V2IrB2 (Pnnm), (031) surface by DFT (r2SCAN) => γ_surf 3.0 J m⁻²
CaAuSb (P6₃mc, #186) by DFT (r2SCAN) => principal EFG component Vzz at the Ca site 0.37 ×10²¹ V/m², asymmetry parameter of the electric field gradient at Ca 0.00, Ca quadrupolar coupling constant CQ (absolute value) 0.368 MHz, highest-frequency Ca NQR line 0.079 MHz, principal EFG component Vzz at the Sb site -13.2 ×10²¹ V/m², asymmetry parameter of the electric field gradient at Sb 0.00
CuBeAlO3 (P3m1) by hybrid DFT (HSE06) => calculated band gap 3.8 eV
Ba2Zn2B6O13 (P-1), (001) surface, ending in O over Zn by DFT (r2SCAN) => filled surface-state level above Ev 0.56 eV, average surface stress (fxx + fyy)/2 (positive in tension) -0.1 N/m
NiIn2Te4 (R-3m) by r2SCAN+rVV10 => shear modulus G 16 GPa, elastic modulus 41 GPa
Ti2FeNiIr2Al2 (P-4m2) by DFT (r2SCAN) => net magnetic moment μ 0.0 μ_B/atom
Mn₂VSe₄ (C2/m, #12) by DFT (r2SCAN) => Mn rms displacement from equilibrium along a, ⟨u_a²⟩^(1/2), at 298 K 0.100 angstrom, root mean square displacement (RMSD) of Mn along the crystallographic b axis at 298 K 0.109 angstrom, root mean square atomic displacement (Mn, ∥ c, 298 K) 0.095 angstrom, V rms displacement from equilibrium along a, ⟨u_a²⟩^(1/2), at 298 K 0.092 angstrom, root mean square displacement (RMSD) of V along the crystallographic b axis at 298 K 0.094 angstrom, root mean square atomic displacement (V, ∥ c, 298 K) 0.101 angstrom
Pd (Fm-3m), -1.5% biaxial strain in the (111) plane by DFT (r2SCAN) => a 3.897 angstrom, density 11.95 g/cm^3, average distance from each atom to its closest neighbor 2.726 angstrom, min. Pd–1NN distance 2.726 angstrom, longest Pd–X distance (X = first-shell neighbor) 2.785 angstrom, out-of-plane strain normal to (111) 1.678 %; vs experiment: unstrained Pd (cubic, Fm-3m): density = 12.02 g/cm³ (293 K); unstrained Pd (fcc, Fm-3m): a = 3.891 Å (powder, 298 K, X-ray diffraction)